DFT results

monoclinic Al1 Cd1 Li1 S3 (space group Cc, no. 9) was studied in a learned potential, on a structure that the potential relaxed and DFT didn't, where its MLIP-relaxed volume (no DFT relaxation) equals 21.03 Å3/atom, its energy of formation ΔEf from a machine-learned interatomic potential at the geometry optimized with that potential rather than DFT equals -1.274 eV per atom and its MLIP energy above competing phases (MLIP-relaxed structure, no DFT relaxation) equals 13 meV atom⁻¹.